| Compound | Space group | Functional | Volume of the conventional unit cell (16 atoms) [Å³] |
|---|---|---|---|
| Ca2GeSiN4 | Cm | HSE06 hybrid DFT | 200.3 |